* In2La3 (P4/mbm, #127): DFT-r2SCAN cell volume (Z = 2) 342.9 Å³
* CaHf2O5 (Cc, #9): DFT-r2SCAN cell volume 412.5 Å³, number of formula units Z 4
* Pd3Rb2Se4 (Fmmm, #69): r2SCAN+D3(BJ) cell volume 944.8 Å³, number of atoms in the cell 36
* Ga4Sn (C2/m, #12): BLYP cell volume (Z = 2) 250.9 Å³, volume per atom 25.09 Å³
* As2LiO7Y (C2, #5): DFT-r2SCAN cell volume 302.1 Å³, number of formula units Z 2, volume per atom 13.73 Å³
* Hg4Mg2S4SeTe (Cm, #8): DFT-HSE06 cell volume 647.2 Å³, number of atoms in the cell 24
* CoFeO3 (R3c, #161): DFT-PBEsol cell volume (hexagonal axes, 30 atoms) 265.6 Å³
* antiperovskite OSnSr3 (Pm-3m, #221): LAK cell volume 140.6 Å³, number of atoms in the cell 5, volume per atom 28.12 Å³
* Al2MnRh4Ti (P4/mmm, #123): r2SCAN+rVV10 cell volume 109.4 Å³, number of formula units Z 1
* diamond cubic Si (Fd-3m): DFT-PBE cell volume (8 atoms) 164.2 Å³, volume per atom 20.52 Å³
* Al8CoCu4Rh3 (Imm2, #44): PET-OMat-S (machine-learned potential) cell volume (32 atoms) 425.4 Å³
* Fe5RuSi3Ti3 (Imm2, #44): SevenNet-l3i5 (machine-learned potential) cell volume (Z = 2) 285.9 Å³